DFT results

| formula | symmetry | theory | result |
|---|---|---|---|
| UV2 | Fd-3m | DFT (LDA) | cell volume (24 atoms) 362.0 Å³; volume per atom 15.08 Å³ |
| Zr2CoCu | Pm | SevenNet-l3i5 (machine-learned potential) | unit cell volume (4 atoms) 68.25 Å³ |